First-principles data

When BaSrCa₂Rh (P4/mmm, No. 123) is calculated with r2SCAN, the partial DOS of Ba 5d states at E_F per eV and Ba atom is 0.74, the partial DOS of Sr 4d states at E_F per eV and Sr atom is 0.72, the partial DOS of Ca 3d states at E_F per eV and Ca atom is 0.32 and the partial DOS of Rh 4d states at E_F per eV and Rh atom is 0.21.